Simulation summary

Crystal; Symmetry; System; Theory; Remark; Result; measured
monoclinic La4S2TeSeH4; C2/m; -1.5% equibiaxial strain in (010); r²SCAN; -; "a-axis length 17.34 Å; cell length b 4.157 Å; lattice constant c 7.043 Å; crystal density 5.940 g cm⁻³; mean distance to the closest neighbouring atom 2.585 Å; shortest S–X distance (X in the first shell) 2.962 Å"; -
monoclinic Ag3MnI2F6; C2/m; -; r²SCAN; -; bandwidth of the spin-wave dispersion 7.0 meV; -
trigonal GeTe2; P-3m1; cell parameters taken from SiTe2; HSE; -; theoretical electronic band gap 0.0 eV; GeTe2 (phase not stated): optical gap 0.81 eV (film, annealed at 160 °C, partly crystallised, Tauc plot)
hexagonal ScAgIn; P-62m; -; r²SCAN; -; density of states at the Fermi energy 0.38 per eV per atom; -
triclinic KNa3Li2AlAs3; P-1; -; r²SCAN; -; "crystal density 2.71 g cm⁻³; decomposition energy (negative if stable) 55 meV/atom; cohesive energy (E_coh) 2.62 eV atom⁻¹"; -
trigonal GeO2(10-10) on an AgInSe2(101) substrate; -; -; r2SCAN+rVV10; -; "work of separation 1.46 J/m^2; minimum distance across the interface d_min 2.00 Å; interface dipole 1.67 eV"; -
ferroelectric LiNbO3; R3c; niobium-on-lithium antisite defect (NbLi); HSE; -; emission FWHM at 300 K for hole capture in charge state +3 0.70 eV; -
TlInSe2(110) on a K2S(111) substrate; -; -; r2SCAN+rVV10; -; "work of separation 0.34 J/m^2; minimum distance across the interface d_min 2.68 Å; interface dipole 1.51 eV"; -
trigonal Lu2CBr2; P-3m1; -; r2SCAN+rVV10; -; "Bader partial charge averaged over Lu sites 1.85 e; Bader partial charge averaged over C sites -2.29 e; Bader partial charge averaged over Br sites -0.71 e"; -
laurionite-type Ba(OH)I; -; fluorine dopant on an oxygen site (FO); r2SCAN+rVV10 with HSE06 band edges; -; "trap level Et − Ev (+1/-1) 3.02 eV; trap depth Ec − Et (+1/-1) 2.25 eV"; -
orthorhombic CsRbCaBrI3; Imm2; -; TPSS; -; mean atomic volume 49 A^3/atom; -
rhombohedral HgNi2TeO6; R3; -; r2SCAN+U shifted to the HSE06 gap; -; "zero-frequency electronic refractive index 2.15; electronic dielectric constant 4.60; refractive index at 589 nm 2.24; double refraction at long wavelengths 0.059; birefringence at 589 nm 0.072; E_onset (direct absorption, α = 1/μm) 2.72 eV"; -
rhombohedral Ag3Bi3InS8; R-3m; -; r²SCAN; -; "shortest In–S bond length 2.65 Å; shortest Ag–S bond length 2.73 Å; shortest Bi–S bond length 2.81 Å"; -
rhombohedral Zr2Co3Zn; R-3m; -; r²SCAN; -; "volume dependence of the magnetic moment, ∂ln m/∂ln V 1.56; bulk modulus under hydrostatic loading 134 GPa"; -
orthorhombic Mg6CuAu5; Cmmm; -; r²SCAN; -; "plasma energy ħω_p 7.87 eV; vF,rms 12.3 ×10⁵ m/s; resistivity–mean free path product (ρλ) 10.1 ×10⁻¹⁶ Ω m²; minimum plasma frequency 7.58 eV; maximum plasma frequency 8.11 eV; resistivity × MFP along the best axis 9.52 ×10⁻¹⁶ Ω m²"; -
monoclinic Ca2CrRhO6; P2_1/c; -; r2SCAN+U; -; "ρλ along the worst axis 49.4 ×10⁻¹⁶ Ω m²; transport spin polarization 100 %"; -
CdTe(110) contacted by Zn; -; -; r2SCAN with HSE06 band edges; "this method failed a lab check: a barrier's change between two contacts on one III–V crystal; this method failed a lab check: a barrier's change between two nitrides or other such compounds on Si or Ge"; "barrier height ΦBn 0.357 eV; barrier height ΦBp 0.886 eV"; -
Bi2Se3; P21/m; -; r2SCAN+rVV10; -; "E_hull 13 meV/atom; cohesive energy (E_coh) 3.07 eV atom⁻¹; crystal density 7.12 g cm⁻³; DFT+SOC formation energy -0.319 eV atom⁻¹"; Bi2Se3 (R-3m): cohesive energy 2.62 eV per atom (heats of formation), density 7.27 g/cm³ (solid at its melting point), formation enthalpy -33.45 kcal/mol (298 K, thermochemical measurement)
BaNi2Sn2; P4/nmm; -; r²SCAN; -; E_f -0.4 eV atom⁻¹; -
a-W80La20; -; -; r²SCAN; a learned potential made the glass; "mass per unit volume 13.829 g cm⁻³; formation energy E_f 0.504 eV atom⁻¹"; -
trigonal PbFePuO6; P-31c; -; r2SCAN+U shifted to the HSE06 gap; -; "refractive index for 589 nm light polarised normal to the c axis 3.08; index of refraction along c at a wavelength of 589 nm 2.95"; -
trigonal Ca2SnTe3; P-3m1; -; r²SCAN; -; E_f -1.3 eV atom⁻¹; -
tetragonal Hf3Rh2Cu; P4/mmm; cell parameters taken from Hf3Co2Cu; r²SCAN; without LO-TO splitting; top zone-centre optical mode 179 cm⁻¹; -
orthorhombic Y2S3; Pnma; (010)-oriented surface, 3.8 Å thick; r²SCAN; -; E_vac − E_CBM 3.5 eV; -
monoclinic ordered In0.375Ga0.25Al0.375P; Pm; neutral phosphorus-site vacancy (VP) (site 4 of 8), calculated in a cell of 32 atoms; GGA-PBEsol; doubtful; "net magnetic moment of the simulation cell (spin only) 0.491 μB; largest single-site spin moment (m_max) 0.045 μB"; -
hexagonal Sc11Tl2B20; P-6m2; -; GGA-PBEsol; -; "electron-phonon resistivity at 300 K along the direction of highest conductivity 9.88 μΩ cm; ratio of the resistivity along the least conductive direction to that along the most conductive 5.43; resistivity due to phonon scattering at 77 K, calculated with Ziman's formula 1.31 μΩ cm; temperature coefficient of resistivity (TCR) due to electron-phonon scattering at 300 K 0.471 % per K; electron momentum relaxation time at 300 K (Drude model) 15.4 fs; Drude plasma frequency ωp from PBEsol 4.84 eV"; -
rhombohedral Ca3PdPt6B2; R-3m; -; r²SCAN; -; DOS at the Fermi level (SOC included) 0.20 per eV per atom; -
Y2ZnO4; C2/m; electrons; r2SCAN with spin–orbit coupling; -; "Seebeck coefficient at 300 K and a carrier concentration of 1e+18 cm⁻³ -422 μV K⁻¹; Seebeck coefficient at 300 K and a carrier concentration of 1e+19 cm⁻³ -230 μV K⁻¹; Seebeck coefficient at 300 K and a carrier concentration of 1e+20 cm⁻³ -79 μV K⁻¹"; -
OsSb2(110) grown on BPO4(100); -; -; r2SCAN+rVV10 with HSE06 band edges; -; "valence band discontinuity ΔEv (positive if higher in OsSb2) 6.54 eV; conduction band discontinuity ΔEc (positive if higher in OsSb2) -2.21 eV"; -
CrCoAl5; P4/mmm; -; PBEsol+DMFT; -; "maximum dynamically screened moment of a d shell in the paramagnetic state 2.623 μB; highest instantaneous on-site magnetic moment of the d electrons 3.112 μB"; -
hexagonal CaFeOS; P6_3mc; -; HSE; -; "electronic dielectric constant 5.04; optical refractive index 2.24; Δn 0.289; sub-gap reflectivity R 0.147; αel 9.32 Å³ per formula unit"; -
monoclinic Sr3Mg2Zn4; C2/m; -; r²SCAN; -; "absorptive part of the interband relative permittivity at 0.5 eV 104; absorptive part of the interband relative permittivity at 0.75 eV 55; absorptive part of the interband relative permittivity at 1 eV 36; absorptive part of the interband relative permittivity at 1.25 eV 26; absorptive part of the interband relative permittivity at 1.5 eV 17; absorptive part of the interband relative permittivity at 2 eV 12"; -